## C$_{13}$H$_{17}$ClN$_4$O$_3$ (P$\bar{1}$)
r²SCAN+rVV10 results
H–N nearest-neighbor distance: 1.06 Å
C–H nearest-neighbor distance: 1.08 Å
O–N nearest-neighbor distance: 1.23 Å
C–N nearest-neighbor distance: 1.31 Å
C–O nearest-neighbor distance: 1.42 Å
H–Cl nearest-neighbor distance: 1.98 Å

## MgVF$_4$ (Cmmm), temp. 600 K
r²SCAN+U results
intragranular κ$_{lat}$ along the a axis (grain size 100 nm): 5.6 W/(m K)
lattice thermal conductivity along the b axis within a single 100 nm grain: 5.4 W/(m K)
lattice thermal conductivity along the c axis within a single 100 nm grain: 8.4 W/(m K)

## MgO(100) on top of cubic GeTe(100)
r²SCAN+rVV10 results
work of separation (WoS): 0.42 J/m^2
shortest interatomic distance across the interface: 3.21 Å
dipole potential step across the interface: 0.12 eV

## InAl$_2$N$_3$ (Cc)
r2SCAN results
E above hull: 50 meV/atom
energy of cohesion: 5.06 eV/atom
theoretical density: 4.90 g/cm³

## Ag$_3$SbS$_4$ (Pmn2$_1$)
HSE06 + spin-orbit coupling results
undoped Seebeck coefficient at 900 K: -492 uV/K

## PbHfS$_3$ (Pnma), hole carriers
HSE06 + spin-orbit coupling results
absolute Seebeck coefficient S(T = 600 K) at doping level N = 1e+18 cm⁻³: 611 uV/K
absolute Seebeck coefficient S(T = 600 K) at doping level N = 1e+19 cm⁻³: 413 uV/K
absolute Seebeck coefficient S(T = 600 K) at doping level N = 1e+20 cm⁻³: 224 uV/K
absolute Seebeck coefficient S(T = 600 K) at doping level N = 1e+21 cm⁻³: 70 uV/K

## ordered Mg$_{0.75}$Hg$_{0.25}$O (Cmmm), Mg interstitial
r²SCAN with HSE06 band edges results
remark: further charges may be stable
trap level E$_t$ − E$_v$ (2+/+): 2.11 eV
trap depth E$_c$ − E$_t$ (2+/+): 0.04 eV
trap depth E$_c$ − E$_t$ (+/0): 0.01 eV

## CaMnCuC (P4/nmm)
r2SCAN results
plasma frequency: 3.25 eV
rms Fermi velocity ⟨v_F²⟩^(1/2): 4.11 ×10⁵ m/s
ρλ: 20.9 ×10⁻¹⁶ Ω m²
ħω_p,min: 1.95 eV
largest principal plasma frequency: 3.74 eV
product of resistivity and electron mean free path along the most favourable axis: 16.7 ×10⁻¹⁶ Ω m²